DFT results

| formula | space group | functional | result |
|---|---|---|---|
| Sr3Ir2Sn4 | C2/m | r2SCAN | elastic constant (C46) 0.1 GPa |
| Ba5Ga2Bi5 | C2/m | r²SCAN+rVV10 | states at the Fermi level 0.43 per eV per atom |
| CoCu | Pm-3m, no. 221 | MS-B86bl | energy of formation 0.28 eV per atom |
| Fm-3m NbN(100) on P63/mmc Sm(0001) | - | r²SCAN+rVV10 | work of separation 2.53 J/m²; shortest distance across 2.39 Å; contact potential -0.21 eV |